Computed values

When BaAg2InTe4 [I-42m] is calculated with r²SCAN+rVV10, the states at the Fermi level per eV per atom of its element (Ag 4d) is 0.26, the states at the Fermi level per eV per atom of its element (Ba 5d) is 0.13, the states at the Fermi level per eV per atom of its element (In 5s) is 0.009, the states at the Fermi level per eV per atom of its element (In 5p) is 0.070, the states at the Fermi level per eV per atom of its element (Te 5s) is 0.014 and the states at the Fermi level per eV per atom of its element (Te 5p) is 0.61. We ran G0W0 from r²SCAN, plus r²SCAN's shift by spin-orbit coupling on rock-salt RbI [Fm-3m] (on the r2SCAN+rVV10 structure) and found that its calculated least direct gap is 6.20 eV. Experiment gives it a band gap of 6.37 eV. We ran r²SCAN+rVV10 with HSE06 band edges on a hafnium vacancy (V_Hf) in hafnium trisulphide (HfS3) [Cmcm] (remark: further charges may be stable) and found that its emission width at 300 K (hole capture at charge 0) is 0.41 eV. When BiMgO3 [R-3] is calculated with r2SCAN meta-GGA, the electron Frohlich coupling is 1.70, the electron polaron binding is 94 meV, the electron polaron mass is 0.99 m_e, the hole Frohlich coupling is 2.91, the hole polaron binding is 164 meV and the hole polaron mass is 4.0 m_e.